Computed values

Task: estimate the r2SCAN+rVV10 result for Th2CeBa3P6 [C2/m].
Answer: unit cell volume 705.6 Å³, number of atoms in the cell 24 and volume per atom 29.40 Å³